Simulation summary

formula & space group & method & result \\
\hline
monoclinic PNO$_{2}$Cl$_{6}$ & C2/m & DFT-LDA & cell volume V (20 atoms) 380.9 Å³ \\
orthorhombic Rb$_{3}$Ga$_{2}$As$_{2}$ & Immm & DFT-LDA & cell volume V (Z = 2) 420.1 Å³ \\